Within r²SCAN, BaNi2P2 (I4/mmm) is found to have an ω$_{log}$ (r2SCAN) of 15.3 meV, a clean-limit London penetration depth (r2SCAN) of 51 nm, a r2SCAN superconducting coherence length in the clean limit of 124 nm, a spread of SC gap Δ(k) over the FS, r2SCAN of 50 % and a λ⟨ω²⟩ (r2SCAN) of 283 meV².